First-principles data

orthorhombic AlGa3Hf4 (Pmmm, #47) / MACE-MPA-0 (machine-learned potential) / conventional cell volume: 147.2 Å³ / number of formula units Z: 1 / volume per atom: 18.40 Å³
tetragonal ordered Mg0.5Zn0.5Se (I-42d, #122) / SCAN+rVV10 / conventional cell volume: 385.4 Å³ / number of atoms in the cell: 16